DFT results

With r²SCAN+D4, we obtain for H2 N4 O1 Si4 [Cmc2₁] a volume of the unit cell (Z = 4) of 508.6 Å³.